Compound & Space group & Method & Unit-cell volume (Z = 4) [Å³] \\
\hline
half-Heusler HfPdSn & F-43m, No. 216 & PET-OMAD-S (machine-learned potential) & 247.8 \\